We ran GGA-PBEsol on MgS (magnesium sulfide) (F-43m, No. 216) and found that its cell volume V (8 atoms) is 180.2 Å³.

When Be2CrF6 (P21/c, No. 14) is calculated with r²SCAN+U+rVV10, the cell volume V is 221.8 Å³ and the number of atoms in the cell is 18.

When AgAuIn2S4 (P2221, No. 17) is calculated with PET-OMat-S+D3(BJ) (machine-learned potential), the cell volume V (Z = 2) is 385.3 Å³ and the volume per atom is 24.08 Å³.

We ran DFT-LDA on CsS2Sb (P21/c, No. 14) and found that its cell volume V is 477.6 Å³ and its number of atoms in the cell is 16.